Simulation summary

We ran TPSSh on Ca$_4$BiS$_2$I (I4/mmm, No. 139) and found that its unit cell volume is 462.8 Å³ and its number of formula units Z is 2.